{"compound": "Ba6Ag2N", "space_group": "P21/c, no. 14", "method": "r²SCAN", "energy above hull [meV/atom]": 14, "cohesive energy [eV/atom]": 2.83, "density [g/cm³]": 4.76}
{"compound": "Sc2MnRh5B2", "space_group": "P4/mbm, no. 127", "method": "r²SCAN", "interband ε2 (3 eV)": 14, "interband ε2 (5 eV)": 11}
{"compound": "MgAu2O4", "space_group": "I41/a, no. 88", "system": "hole-type charge carriers", "method": "r²SCAN + spin-orbit coupling", "Seebeck coefficient at 600 K (doping 1e+18 per cm³) [μV/K]": 778, "Seebeck coefficient at 600 K (doping 1e+19 per cm³) [μV/K]": 579, "Seebeck coefficient at 600 K (doping 1e+20 per cm³) [μV/K]": 383, "Seebeck coefficient at 600 K (doping 1e+21 per cm³) [μV/K]": 189}
{"compound": "ZrPtCu4", "space_group": "F-43m", "method": "r²SCAN", "states at the Fermi level [per eV per atom]": 0.24}